{"formula": "cristobalite-type BAsO4", "sg": "I-4", "case": "Si on B's site, in the growth that favours it most", "xc": "r2SCAN with HSE06 band edges", "remark": "further charges may be stable", "formation energy ΔEf with the Fermi level at the center of the bandgap [eV]": 0.91}
{"formula": "FrLiAm2O4", "sg": "Cmcm, #63", "xc": "HSE06", "theoretical Eg [eV]": 1.65}
{"formula": "amorphous As18P9Se52Te21", "xc": "r2SCAN+rVV10", "remark": "a learned potential made the glass; this method failed its lab check; its conductivities tend to be low", "AF thermal conductivity at 300 K [W/m·K]": 0.137, "thermal diffusivity (300 K) [mm²/s]": 0.106}
{"formula": "Zr4O", "sg": "Cmce, #64", "xc": "r2SCAN", "n(Zr 4d) per atom summed over filled states": 2.9, "Zr 4d-band center vs. EF (occupied states) [eV]": -1.55, "n(O 2p) per atom summed over filled states": 4.8, "O 2p-band center vs. EF (occupied states) [eV]": -7.08}
{"formula": "ordered Hf0.25Ti0.75S2", "sg": "C2/m, #12", "xc": "GFN1-xTB (tight binding)", "V/N [Å3/atom]": 18.5}
{"formula": "CrTiN", "sg": "P4/nmm, #129", "xc": "r2SCAN", "elastic modulus c11 [GPa]": 424, "elastic modulus c12 [GPa]": 130, "elastic modulus c13 [GPa]": 63.7, "elastic modulus c33 [GPa]": 358, "elastic modulus c44 [GPa]": 145, "elastic modulus c66 [GPa]": 193}
{"formula": "C26H26Br2CuN6O2S2", "sg": "P-1, #2", "xc": "r2SCAN+rVV10", "depth of the opposite-spin VBM below the overall VBM [eV]": 0.01, "opposite-spin CBM relative to the overall CBM [eV]": 1.44}
{"formula": "Li2PtAs", "sg": "F-43m, #216", "xc": "r2SCAN", "intrinsic resistivity at 300 K [μΩ·cm]": 49.4}
{"formula": "Sr2GaAsTe5", "sg": "Cmc21", "xc": "r2SCAN + spin-orbit coupling", "magnitude of the valence-band spin splitting [meV]": 120, "conduction band spin-splitting energy [meV]": 21, "k-linear conduction-band spin-splitting coefficient [eV Å]": 0.77}
{"formula": "Sc2TeSe2", "sg": "Immm, #71", "case": "Se 3d core level, reference: 2H-NbSe2, in space group 194", "xc": "r2SCAN", "binding energy relative to the valence band maximum [eV]": 53.37, "core-level binding energy shift [eV]": 0.27, "initial-state contribution to the core-level shift [eV]": -0.33, "relaxation contribution to the binding energy shift [eV]": 0.61}
{"formula": "Cu2HfSe3", "sg": "C2/m, #12", "xc": "r2SCAN", "elastic modulus c44 [GPa]": 19.1, "elastic modulus c55 [GPa]": 26.3, "elastic modulus c66 [GPa]": 24.0, "elastic modulus c15 [GPa]": 16.6, "elastic modulus c25 [GPa]": 8.9, "elastic modulus c35 [GPa]": 9.4}
{"formula": "Ti4Zn", "sg": "I4/mmm", "xc": "HSEsol", "remark": "doubtful: it relaxed to a cell whose proportions differ from the given one's by over 8%", "lowest Γ-point phonon frequency excluding acoustic modes (imaginary reported as negative) [cm⁻¹]": 155.3}
{"formula": "ZnTe(110)/AlSb(110) heterojunction", "xc": "r2SCAN+rVV10 with HSE06 band edges", "VBO (ZnTe relative to AlSb) [eV]": -0.38}
{"formula": "stannite Cu2CdGeS4", "xc": "r2SCAN", "largest component of the Pockels tensor [pm/V]": 4.40, "maximum electro-optic figure of merit n³r [pm/V]": 103, "maximum electro-optic figure of merit n³r/ε (ε along the field) [pm/V]": 9.45}
{"formula": "Ge2N", "sg": "P-1, #2", "xc": "r2SCAN", "V/N [Å3/atom]": 17.2}
{"formula": "Pt9Cu2In", "sg": "P4/mmm, #123", "xc": "r2SCAN", "V/N [Å3/atom]": 15.0}